Simulation summary

compound	symmetry	method	result
RhGa2	Pnma	r²SCAN	Rh-site Vzz -4.78 ×10²¹ V/m²; electric field gradient asymmetry η at the rhodium nucleus 0.11
LaNiPtAl2	P4/nmm	r²SCAN	La-site Vzz 5.37 ×10²¹ V/m²; electric field gradient asymmetry η at the lanthanum nucleus 0.00; absolute value of eQV_zz/h at the lanthanum nucleus 26.7 MHz; highest zero-field quadrupole resonance frequency of the La nuclei 5.73 MHz; Ni-site Vzz 3.72 ×10²¹ V/m²; electric field gradient asymmetry η at the nickel nucleus 0.00
ScNi5	F-43m	r²SCAN	Sc-site Vzz 0.00 ×10²¹ V/m²
La3Y2Se6	R-3m	r2SCAN+rVV10	Y-site Vzz 4.13 ×10²¹ V/m²; electric field gradient asymmetry η at the yttrium nucleus 0.00
Hf2Zn2In	P4/mbm	r²SCAN	Hf-site Vzz 25.5 ×10²¹ V/m²; electric field gradient asymmetry η at the hafnium nucleus 0.26; absolute value of eQV_zz/h at the hafnium nucleus 2078 MHz; highest zero-field quadrupole resonance frequency of the Hf nuclei 442 MHz; Zn-site Vzz -2.34 ×10²¹ V/m²; electric field gradient asymmetry η at the zinc nucleus 0.69
Mg2ScS3	P-3m1	r²SCAN	Mg-site Vzz 0.00 ×10²¹ V/m²; Sc-site Vzz -0.44 ×10²¹ V/m²; electric field gradient asymmetry η at the scandium nucleus 0.00; absolute value of eQV_zz/h at the scandium nucleus 2.34 MHz; highest zero-field quadrupole resonance frequency of the Sc nuclei 0.502 MHz
CeAgAs2	P4/nmm	r²SCAN	Ag-site Vzz -0.56 ×10²¹ V/m²; electric field gradient asymmetry η at the silver nucleus 0.18
YbAl2Si2	P-3m1	r²SCAN	Al-site Vzz 0.05 ×10²¹ V/m²; electric field gradient asymmetry η at the aluminum nucleus 0.00; absolute value of eQV_zz/h at the aluminum nucleus 0.183 MHz; highest zero-field quadrupole resonance frequency of the Al nuclei 0.055 MHz; Si-site Vzz -0.03 ×10²¹ V/m²
CaPdPtSi2	I-4m2	r²SCAN	Ca-site Vzz -0.70 ×10²¹ V/m²; electric field gradient asymmetry η at the calcium nucleus 0.00; absolute value of eQV_zz/h at the calcium nucleus 0.692 MHz; highest zero-field quadrupole resonance frequency of the Ca nuclei 0.148 MHz; Pd-site Vzz 2.43 ×10²¹ V/m²; electric field gradient asymmetry η at the palladium nucleus 0.00
SrCa2VF8	P2/m	r2SCAN+U	Sr-site Vzz 2.30 ×10²¹ V/m²; electric field gradient asymmetry η at the strontium nucleus 0.26; absolute value of eQV_zz/h at the strontium nucleus 17.0 MHz; highest zero-field quadrupole resonance frequency of the Sr nuclei 2.81 MHz; Ca-site Vzz 1.84 ×10²¹ V/m²; electric field gradient asymmetry η at the calcium nucleus 0.58
CrMn2As4	C2/m	r²SCAN	Cr-site Vzz -0.54 ×10²¹ V/m²; electric field gradient asymmetry η at the chromium nucleus 0.25; absolute value of eQV_zz/h at the chromium nucleus 1.96 MHz; highest zero-field quadrupole resonance frequency of the Cr nuclei 0.993 MHz; Mn-site Vzz -1.48 ×10²¹ V/m²; electric field gradient asymmetry η at the manganese nucleus 0.83
C17H14S	P-1	r2SCAN+rVV10	S-site Vzz 17.7 ×10²¹ V/m²; electric field gradient asymmetry η at the sulfur nucleus 0.84; absolute value of eQV_zz/h at the sulfur nucleus 29.7 MHz; highest zero-field quadrupole resonance frequency of the S nuclei 16.5 MHz
Hf4InSn	Cmmm	r²SCAN	In-site Vzz -14.8 ×10²¹ V/m²; electric field gradient asymmetry η at the indium nucleus 0.03; absolute value of eQV_zz/h at the indium nucleus 277 MHz; highest zero-field quadrupole resonance frequency of the In nuclei 46.2 MHz; Sn-site Vzz -11.3 ×10²¹ V/m²; electric field gradient asymmetry η at the tin nucleus 0.02
ZrTi2Ge	Cmcm	r²SCAN	Zr-site Vzz -6.47 ×10²¹ V/m²; electric field gradient asymmetry η at the zirconium nucleus 0.46; absolute value of eQV_zz/h at the zirconium nucleus 27.5 MHz; highest zero-field quadrupole resonance frequency of the Zr nuclei 7.95 MHz; Ti-site Vzz 1.67 ×10²¹ V/m²; electric field gradient asymmetry η at the titanium nucleus 0.41
Na2MgGeBr6	R3	r2SCAN+rVV10	Mg-site Vzz 0.121 ×10²¹ V/m²; electric field gradient asymmetry η at the magnesium nucleus 0.00; absolute value of eQV_zz/h at the magnesium nucleus 0.582 MHz; highest zero-field quadrupole resonance frequency of the Mg nuclei 0.175 MHz; Ge-site Vzz -0.028 ×10²¹ V/m²; electric field gradient asymmetry η at the germanium nucleus 0.00
Ta3Ru4Ga	P4/mmm	r²SCAN	Ru-site Vzz 2.02 ×10²¹ V/m²; electric field gradient asymmetry η at the ruthenium nucleus 0.15; absolute value of eQV_zz/h at the ruthenium nucleus 22.5 MHz; highest zero-field quadrupole resonance frequency of the Ru nuclei 6.72 MHz; Ga-site Vzz 0.79 ×10²¹ V/m²; electric field gradient asymmetry η at the gallium nucleus 0.00
SrAs2O6	P-31m	r²SCAN	Sr-site Vzz -8.29 ×10²¹ V/m²; electric field gradient asymmetry η at the strontium nucleus 0.00; absolute value of eQV_zz/h at the strontium nucleus 61.1 MHz; highest zero-field quadrupole resonance frequency of the Sr nuclei 10.2 MHz; As-site Vzz 1.00 ×10²¹ V/m²; electric field gradient asymmetry η at the arsenic nucleus 0.00
ScZr2Au3	Cmmm	r²SCAN	Sc-site Vzz 1.90 ×10²¹ V/m²; electric field gradient asymmetry η at the scandium nucleus 0.35; absolute value of eQV_zz/h at the scandium nucleus 10.1 MHz; highest zero-field quadrupole resonance frequency of the Sc nuclei 2.14 MHz
CaRhPd	Imma	r²SCAN	Pd-site Vzz -8.26 ×10²¹ V/m²; electric field gradient asymmetry η at the palladium nucleus 0.34; absolute value of eQV_zz/h at the palladium nucleus 132 MHz; highest zero-field quadrupole resonance frequency of the Pd nuclei 38.7 MHz
Pb2OsO5(OH)	Cm	r²SCAN	Pb-site Vzz -10.0 ×10²¹ V/m²; electric field gradient asymmetry η at the lead nucleus 0.89; H-site Vzz 3.63 ×10²¹ V/m²; electric field gradient asymmetry η at the hydrogen nucleus 0.02; absolute value of eQV_zz/h at the hydrogen nucleus 0.251 MHz; highest zero-field quadrupole resonance frequency of the H nuclei 0.190 MHz
Sc3RuAl3Ge2	P-62m	r²SCAN	Sc-site Vzz -1.98 ×10²¹ V/m²; electric field gradient asymmetry η at the scandium nucleus 0.67; absolute value of eQV_zz/h at the scandium nucleus 10.6 MHz; highest zero-field quadrupole resonance frequency of the Sc nuclei 2.15 MHz; Ru-site Vzz 1.22 ×10²¹ V/m²; electric field gradient asymmetry η at the ruthenium nucleus 0.00
Sr4N2ICl	R-3m	r2SCAN+rVV10	N-site Vzz 1.11 ×10²¹ V/m²; electric field gradient asymmetry η at the nitrogen nucleus 0.00; absolute value of eQV_zz/h at the nitrogen nucleus 0.550 MHz; highest zero-field quadrupole resonance frequency of the N nuclei 0.412 MHz; I-site Vzz 19.7 ×10²¹ V/m²; electric field gradient asymmetry η at the iodine nucleus 0.00
Sc3Ir5B2	P4/mbm	r²SCAN	B-site Vzz 0.27 ×10²¹ V/m²; absolute value of eQV_zz/h at the boron nucleus 0.266 MHz
WMo2Fe	Cmm2	r²SCAN	W-site Vzz 6.53 ×10²¹ V/m²; electric field gradient asymmetry η at the tungsten nucleus 0.06; Fe-site Vzz -2.12 ×10²¹ V/m²; electric field gradient asymmetry η at the iron nucleus 0.39
FePt5Cu4	P4/mmm	r²SCAN	Fe-site Vzz 1.41 ×10²¹ V/m²; electric field gradient asymmetry η at the iron nucleus 0.00
Ac2MnScS6	P21/c	r²SCAN	Mn-site Vzz -2.10 ×10²¹ V/m²; electric field gradient asymmetry η at the manganese nucleus 0.86; absolute value of eQV_zz/h at the manganese nucleus 16.7 MHz; highest zero-field quadrupole resonance frequency of the Mn nuclei 4.53 MHz; Sc-site Vzz -4.05 ×10²¹ V/m²; electric field gradient asymmetry η at the scandium nucleus 0.86
indium sulfide bromide (InSBr)	P21/c	r2SCAN+rVV10	In-site Vzz -16.0 ×10²¹ V/m²; electric field gradient asymmetry η at the indium nucleus 0.56; absolute value of eQV_zz/h at the indium nucleus 299 MHz; highest zero-field quadrupole resonance frequency of the In nuclei 48.5 MHz; S-site Vzz -6.19 ×10²¹ V/m²; electric field gradient asymmetry η at the sulfur nucleus 0.48
Sc4AgAl12	Im-3m	r²SCAN	Sc-site Vzz 2.59 ×10²¹ V/m²; electric field gradient asymmetry η at the scandium nucleus 0.00; absolute value of eQV_zz/h at the scandium nucleus 13.8 MHz; highest zero-field quadrupole resonance frequency of the Sc nuclei 2.96 MHz; Ag-site Vzz 0.00 ×10²¹ V/m²
Hf4Se5S	C2/m	r²SCAN	S-site Vzz -0.81 ×10²¹ V/m²; electric field gradient asymmetry η at the sulfur nucleus 0.53; absolute value of eQV_zz/h at the sulfur nucleus 1.36 MHz; highest zero-field quadrupole resonance frequency of the S nuclei 0.710 MHz
In14GaBi	P4/mmm	r²SCAN	Bi-site Vzz -8.72 ×10²¹ V/m²; electric field gradient asymmetry η at the bismuth nucleus 0.00; absolute value of eQV_zz/h at the bismuth nucleus 88.9 MHz; highest zero-field quadrupole resonance frequency of the Bi nuclei 14.8 MHz
SrSb	P63/mmc	r2SCAN+rVV10	Sr-site Vzz -0.85 ×10²¹ V/m²; electric field gradient asymmetry η at the strontium nucleus 0.00; absolute value of eQV_zz/h at the strontium nucleus 6.24 MHz; highest zero-field quadrupole resonance frequency of the Sr nuclei 1.04 MHz; Sb-site Vzz 50.7 ×10²¹ V/m²; electric field gradient asymmetry η at the antimony nucleus 0.00
gillespite-type CaCrSi4O10	-	r2SCAN+U	Ca-site Vzz 0.74 ×10²¹ V/m²; electric field gradient asymmetry η at the calcium nucleus 0.00; absolute value of eQV_zz/h at the calcium nucleus 0.731 MHz; highest zero-field quadrupole resonance frequency of the Ca nuclei 0.157 MHz; Cr-site Vzz 6.22 ×10²¹ V/m²; electric field gradient asymmetry η at the chromium nucleus 0.00